{"formula": "tetragonal LaOF", "sg": "P4/nmm", "case": "Cl on O's site", "xc": "r²SCAN with HSE06 band edges", "luminescence band width at 300 K for capture of a hole by the defect with charge 0 [eV]": 0.59}
{"formula": "BaBe2Si2O7", "sg": "Pmn21", "case": "Li on Be's site", "xc": "r²SCAN with HSE06 band edges", "luminescence band width at 300 K for capture of an electron by the defect with charge 0 [eV]": 0.82}
{"formula": "Mg2HgS3", "sg": "Fdd2", "case": "S-on-Hg antisite", "xc": "r²SCAN with HSE06 band edges", "remark": "further charges may be stable", "luminescence band width at 300 K for capture of an electron by the defect with charge +1 [eV]": 0.44}
{"formula": "WMo2Te2Se4", "sg": "P3m1", "case": "Se vacancy, site 1a at 0 0 0.39", "xc": "r²SCAN+rVV10 with HSE06 band edges", "luminescence band width at 300 K for capture of a hole by the defect with charge -1 [eV]": 0.17}
{"formula": "Na3Tm2InSe6", "sg": "C2/m", "case": "vacancy on the Tm sublattice", "xc": "r²SCAN+rVV10 with HSE06 band edges", "remark": "further charges may be stable", "luminescence band width at 300 K for capture of an electron by the defect with charge -2 [eV]": 0.34}
{"formula": "pre-perovskite lead titanate", "sg": "I4/m", "case": "Ti interstitial", "xc": "r²SCAN with HSE06 band edges", "remark": "further charges may be stable", "luminescence band width at 300 K for capture of a hole by the defect with charge +2 [eV]": 0.41}
{"formula": "La2ScAlO6", "sg": "P21/c", "case": "Mg on La's site", "xc": "r²SCAN with HSE06 band edges", "luminescence band width at 300 K for capture of an electron by the defect with charge 0 [eV]": 0.70}
{"formula": "ZnBeGe2N4", "sg": "I-4", "case": "Mn on Zn's site", "xc": "r²SCAN with HSE06 band edges", "luminescence band width at 300 K for capture of an electron by the defect with charge +1 [eV]": 0.53}
{"formula": "Mg2CdSe3", "sg": "Cc", "case": "Li on Mg's site, site 4a at 0 0.08 0", "xc": "r²SCAN+rVV10 with HSE06 band edges", "luminescence band width at 300 K for capture of an electron by the defect with charge 0 [eV]": 0.45}
{"formula": "LaPS4", "sg": "I41/acd", "case": "substitutional Eu on the La site, 8b (0, 0.25, 0.12)", "xc": "r²SCAN+rVV10 with HSE06 band edges", "luminescence band width at 300 K for capture of a hole by the defect with charge -1 [eV]": 0.29}
{"formula": "ordered ZnTe0.8S0.2", "sg": "Imm2", "case": "substitutional F on the Te site, Wyckoff position 4d (0, 0.3, 0.29)", "xc": "r²SCAN+rVV10 with HSE06 band edges", "luminescence band width at 300 K for capture of an electron by the defect with charge 0 [eV]": 0.43}
{"formula": "zinc cyanamide (ZnCN2)", "sg": "I-42d", "case": "substitutional Cu on the Zn site", "xc": "HSE06", "luminescence band width at 300 K for capture of an electron by the defect with charge 0 [eV]": 0.64}
{"formula": "SrCaNF", "sg": "R3m", "case": "N-on-F antisite", "xc": "r²SCAN with HSE06 band edges", "remark": "further charges may be stable", "luminescence band width at 300 K for capture of an electron by the defect with charge -1 [eV]": 0.46}
{"formula": "ordered In0.5Al0.5N", "sg": "Pmc21", "case": "substitutional C on the N site, on the 2a site, fractional coordinates 0, 0.19, 0.59", "xc": "r²SCAN with HSE06 band edges", "luminescence band width at 300 K for capture of an electron by the defect with charge 0 [eV]": 0.42}
{"formula": "rock-salt lead telluride", "case": "Pb-on-Te antisite", "xc": "r²SCAN+rVV10 with HSE06 band edges", "luminescence band width at 300 K for capture of a hole by the defect with charge +3 [eV]": 0.21}
{"formula": "TlPt2Se3", "sg": "P-3m1", "case": "vacancy on the Se sublattice", "xc": "r²SCAN with HSE06 band edges", "remark": "further charges may be stable", "luminescence band width at 300 K for capture of a hole by the defect with charge -1 [eV]": 0.23}
{"formula": "Mg2VN3", "sg": "Cmc21", "case": "V vacancy", "xc": "r²SCAN with HSE06 band edges", "remark": "further charges may be stable", "luminescence band width at 300 K for capture of a hole by the defect with charge 0 [eV]": 0.59}
{"formula": "Sr2ZnP2", "sg": "Cmc21", "case": "Zn on P's site, site 4a at 0 0.17 0.72", "xc": "r²SCAN+rVV10 with HSE06 band edges", "remark": "further charges may be stable", "luminescence band width at 300 K for capture of an electron by the defect with charge +1 [eV]": 0.32}
{"formula": "lithium hafnate (Li2HfO3)", "sg": "C2/c", "case": "Li-on-Hf antisite", "xc": "r²SCAN with HSE06 band edges", "luminescence band width at 300 K for capture of an electron by the defect with charge -2 [eV]": 0.78}
{"formula": "lithium tetrafluoroaurate (LiAuF4)", "sg": "C2/c", "case": "substitutional O on the F site, Wyckoff site 8f, x = 0.11, y = 0.1, z = 0.68", "xc": "r²SCAN with HSE06 band edges", "luminescence band width at 300 K for capture of a hole by the defect with charge -1 [eV]": 0.51}
{"formula": "HoTaO4", "sg": "C2/c", "case": "N on O's site, site 8f at 0.24 0.47 0.21", "xc": "r²SCAN with HSE06 band edges", "luminescence band width at 300 K for capture of an electron by the defect with charge 0 [eV]": 0.68}
{"formula": "NASICON-type BaZr4(PO4)6", "case": "Ba-on-Zr antisite, Wyckoff position 6c at (0, 0, 0.15)", "xc": "r²SCAN with HSE06 band edges", "remark": "further charges may be stable", "luminescence band width at 300 K for capture of an electron by the defect with charge -1 [eV]": 0.89}
{"formula": "ordered Cd0.2Zn0.8Te0.8S0.2", "sg": "Imm2", "case": "substitutional vanadium on the Zn site, Wyckoff position 4d (0, 0.41, 0.05)", "xc": "r²SCAN+rVV10 with HSE06 band edges", "remark": "further charges may be stable", "luminescence band width at 300 K for capture of an electron by the defect with charge +1 [eV]": 0.28}
{"formula": "BiSnSbO6", "sg": "P-31c", "case": "substitutional Si on the Sb site", "xc": "r²SCAN with HSE06 band edges", "remark": "further charges may be stable", "luminescence band width at 300 K for capture of an electron by the defect with charge 0 [eV]": 0.73}